| formula | symmetry | system | method | remark | result |
|---|---|---|---|---|---|
| CaSrNF | No. 160 | - | PET-MAD-S 1.6 (machine-learned potential) | - | mean atomic volume 17.6 Å³/atom |
| InAl5As6 | No. 5 | neutral indium-site vacancy, 48-atom cell, from the pure elements | r2SCAN meta-GGA | - | E_f 4.02 eV |
| Cr2Mn3Al | No. 123 | -0.75% biaxial strain in the (100) plane | r2SCAN meta-GGA | - | mean atomic volume 11.1 Å³/atom |
| GdTmCl6 | C2 | - | HSE06 hybrid DFT | 4f levels left out | calculated minimum direct energy gap 5.94 eV |
| ThMo6Se2S6 | No. 148 | - | r2SCAN meta-GGA | - | crystal density 6.79 g/cm3; energy relative to competing phases 37 meV per atom; E_coh 5.17 eV atom⁻¹ |
| Ba2Mg2As2O | C2/m | - | HSE06 hybrid DFT | - | calculated minimum direct energy gap 1.89 eV; calculated band gap including spin-orbit coupling 1.85 eV |
| CsIrTeO6 | No. 74 | - | r2SCAN meta-GGA | - | hole effective mass along [001] 2.3 m_0; hole eff. mass (a direction) 2.4 m_0; m_h* along b 4.4 m_0 |
| CdZnTe2(110) contacted by cadmium | - | - | r2SCAN with HSE06 band edges | this method failed a lab check: a barrier's change between two contacts on one III–V crystal; this method failed a lab check: a barrier's change between two nitrides or other such compounds on Si or Ge | Φ_Bn 0.665 eV; Φ_Bp 0.812 eV |
| cubic Y2O3 | Ia-3 | Y vacancy | HSE06 hybrid DFT | - | (0/-3) thermodynamic transition level above the valence band edge 1.79 eV; (0/-3) thermodynamic transition level below the conduction band edge 3.87 eV |
| Ba2Sn3O8 | C2/m | self-trapped hole | r2SCAN meta-GGA | - | energy gain upon self-trapping 0.63 eV; E_t − E_v 1.85 eV; lattice deformation energy 1.22 eV |
| MgZnS2 | No. 160 | - | HSE06 hybrid DFT | - | ion-clamped dielectric constant 4.41; refractive index (RI) 2.10; linear birefringence 0.025; below-bandgap Fresnel reflectance 0.126; electronic dipole polarizability 10.7 Å³ per formula unit |
| Mg2MnSbO6 | No. 11 | - | r2SCAN+U | - | Néel temperature 22 K; mean-field transition temperature T_MF 41 K; Curie-Weiss temperature θ_CW 24 K; energy span of the magnon dispersion 9.0 meV; speed of the fastest magnons 1.4 km/s; slowest spin-wave velocity v_sw 0.32 km/s |